## amorphous Ge50Sb11Se39
r2SCAN+rVV10 results
remark: a learned potential made the glass
dens.: 5.04 g/cm³